Calculations on NbNi2Te2Se (P21/m, no. 11) with r²SCAN+rVV10 yield an elastic constant (C44) of 37.0 GPa, an elastic constant (C55) of 24.4 GPa, an elastic constant (C66) of 15.8 GPa, an elastic constant (C15) of 7.8 GPa, an elastic constant (C25) of 6.6 GPa and an elastic constant (C35) of 27.5 GPa.
With rev-vdW-DF2, we obtain for ordered CaPt2Ga1.5Al0.5 (P-4m2, no. 115) a density of states within about 0.4 eV of the Fermi level of 0.414 states/eV per atom.
Calculations on ordered YSc0.5In0.5N2 (P4/mmm, no. 123) (+3% biaxial (001) strain at constant perpendicular cell length) with LDA yield an energy relative to the unstrained cell of 29.79 meV/atom and a mean in-plane stress, positive in tension of 11.28 GPa.
With r²SCAN+rVV10, we obtain for Ca3Mg2Sb4 (C2/m) a mean Bader charge (Ca) of 1.42 e, a mean Bader charge (Mg) of 1.53 e and a mean Bader charge (Sb) of -1.83 e.
Calculations on PbSe(100) on a Ge(100) substrate with r²SCAN+rVV10 with HSE06 band edges yield a valence offset (film less substrate) of -0.390 eV and a conduction offset (film less substrate) of -0.750 eV.
Calculations on Yb2RuB6 (Pbam, no. 55) with r2SCAN yield a mean Bader charge (Yb) of 1.57 e, a mean Bader charge (Ru) of 0.02 e and a mean Bader charge (B) of -0.53 e.
With B1WC, we obtain for the Na(Rb) defect (9-fold site) in RbBr4 (P1, no. 1) (on 1 of 6 sublattice sites) a calculated widest gap near the Fermi level of 3.110 eV and a calculated gap between filled and empty levels of 3.110 eV.
With r2SCAN, we obtain for ScZr7 (Fm-3m, no. 225) a nearest neighbours (Sc–Zr) of 3.21 Å and a nearest neighbours (Zr–Zr) of 3.21 Å.
With r²SCAN+rVV10 with HSE06 band edges, we obtain for Se on W's site in W2SeS3 (Pm) (site 1a at 0 0 0, in the growth that favours it most) a formation energy with Fermi level in mid gap of 3.87 eV.
With r²SCAN+rVV10, we obtain for In2ZrBr6 (P4/mnc, no. 128) a field gradient Vzz (In) of 3.50 ×10²¹ V/m², a field gradient's asymmetry (In) of 0.60, a quadrupole coupling size (In) of 65.3 MHz, a highest NQR line (In) of 10.6 MHz, a field gradient Vzz (Zr) of 1.46 ×10²¹ V/m² and a field gradient's asymmetry (Zr) of 0.00.
Calculations on TaCo2As2 (P-3m1, no. 164) (fixed TaCo2P2 cell) with LDA yield a density of states within about 0.2 eV of the Fermi level of 0.513 states/eV per atom.
Calculations on Hf3MnAl3Ge2 (P-62m, no. 189) with r2SCAN yield a largest spin moment within a sphere of 0.91 μB.